Q: What does r2SCAN with HSE06 band edges give for a hydrogen interstitial in Ir3Si5 in P21/c, #14 (in the growth limit that most favours this defect)?
A: The E_f(q = +1, EF = E_VBM) is 0.80 eV and the E_f(q = -1, EF = E_VBM) is 3.35 eV.

Task: estimate the r2SCAN with HSE06 band edges result for a vanadium self-interstitial in VSr2N3 in C2/c, #15 (in the growth limit that most favours this defect).
Answer: E_f(q = +5, EF = E_VBM) -4.08 eV, E_f(q = +4, EF = E_VBM) -3.01 eV and E_f(q = +3, EF = E_VBM) -1.56 eV

Q: What does r2SCAN with HSE06 band edges give for an oxygen vacancy in alpha-quartz GeO2 in P3121, #152 (in the growth limit that most favours this defect) (remark: further charges may be stable)?
A: The E_f(q = +2, EF = E_VBM) is -4.32 eV and the E_f(q = 0, EF = E_VBM) is 0.62 eV.

Task: estimate the r2SCAN+rVV10 with HSE06 band edges result for a fluorine dopant on a sulfur site in 2H-SnS2 in P-3m1, #164 (in the growth limit that most favours this defect) (remark: further charges may be stable).
Answer: E_f(q = +1, EF = E_VBM) -0.99 eV and E_f(q = -1, EF = E_VBM) 3.22 eV

Q: What does r2SCAN+rVV10 with HSE06 band edges give for a fluorine vacancy in BiMgBaF in P4/nmm, #129 (in the growth limit that most favours this defect)?
A: The E_f(q = +1, EF = E_VBM) is -0.41 eV and the E_f(q = 0, EF = E_VBM) is 0.60 eV.

Task: estimate the r2SCAN+rVV10 with HSE06 band edges result for a zirconium dopant on a scandium site in Sc2GeSe4 in Fd-3m, #227 (in the growth limit that most favours this defect) (remark: further charges may be stable).
Answer: E_f(q = +1, EF = E_VBM) 0.18 eV, E_f(q = 0, EF = E_VBM) 1.26 eV and E_f(q = -1, EF = E_VBM) 2.19 eV

Task: estimate the r2SCAN with HSE06 band edges result for a fluorine dopant on an oxygen site in monoclinic TaBiBa2O6 (8j site at (0.03, 0.27, 0.31), most favorable growth conditions for the defect) (remark: The perfect crystal gains by a distortion that a defect or a carrier set off in another calculation, so it is probably unstable at 0 K, and these numbers are for the undistorted form).
Answer: E_f(q = +1, EF = E_VBM) -0.64 eV, E_f(q = 0, EF = E_VBM) 2.18 eV and E_f(q = -1, EF = E_VBM) 5.22 eV

Q: What does r2SCAN with HSE06 band edges give for Zn vacancy in CuZn3InS5 in P1 (site 1a at 0.99 0.4 0.79, in the growth that favours it most) (remark: further charges may be stable)?
A: The E_f(q = +2, EF = E_VBM) is 2.60 eV, the E_f(q = +1, EF = E_VBM) is 3.05 eV, the E_f(q = 0, EF = E_VBM) is 2.10 eV, the E_f(q = -1, EF = E_VBM) is 2.11 eV and the E_f(q = -2, EF = E_VBM) is 2.89 eV.